- PbCd2HgSe4 (I-42m): PBEsol computed band gap 1.1 eV
- K4(H2P2O7)2·H2O (C2/c), H self-interstitial: r2SCAN with HSE06 band edges transition level above valence band (+1/-1) 4.15 eV, transition level below conduction band (+1/-1) 2.97 eV
- K3VTe4 (I-43m): HSE03 volume 39 Å³ per atom
- 4H-carborundum, Ga-on-Si substitution neighboring a Cl-on-C substitution: HSE06 transition level above valence band (+2/+1) 2.23 eV, transition level below conduction band (+2/+1) 0.91 eV, transition level above valence band (+1/0) 2.50 eV, transition level below conduction band (+1/0) 0.64 eV, transition level above valence band (0/-1) 3.00 eV, transition level below conduction band (0/-1) 0.14 eV